DFT results

Ti3TaS4 in #187 | DFT-r2SCAN | Allen–Dynes logarithmic average frequency 27.5 meV | λ⟨ω²⟩ (r2SCAN) 240 meV²
B1 HoS | DFT-PBEsol | Allen–Dynes logarithmic average frequency 12.6 meV | defect-free London length λ_L 35 nm | superconducting coherence length in the clean limit 372 nm | spread of SC gap Δ(k) over the FS 58 % | λ⟨ω²⟩ 195 meV²